Computed values

Within PET-MAD-S 1.6 (machine-learned potential), rock-salt GaAs is found to have a cell volume V of 150.9 Å³ and a number of atoms in the cell of 8.

Cu2Ta2O7 [C2, monoclinic] was studied in DFT (PBE), where its cell volume V equals 407.6 Å³ and its number of atoms in the cell equals 22.

Hf2SnS2Se4 [P3m1] was studied in r2SCAN+D3(BJ), where its cell volume V (9 atoms) equals 220.7 Å³ and its volume per atom equals 24.52 Å³.

BaHg2InTe4 [P222] was studied in r2SCAN meta-GGA, where its cell volume V (16 atoms) equals 566.9 Å³.

Pd7In [I4/mmm] was studied in DFT (PBEsol), where its cell volume V equals 241.0 Å³ and its number of formula units Z equals 2.

NaRh2NbO6 [P1, triclinic] was studied in r2SCAN meta-GGA, where its cell volume V equals 895.2 Å³ and its number of atoms in the cell equals 80.

Within r2SCAN+D3(BJ), Sc3AgAl3Ge2 [P-62m, hexagonal] is found to have a cell volume V (Z = 1) of 158.6 Å³.

CaMn3(P2O7)2 [P21/c, monoclinic] was studied in r2SCAN+U, where its cell volume V (Z = 2) equals 522.7 Å³ and its volume per atom equals 11.88 Å³.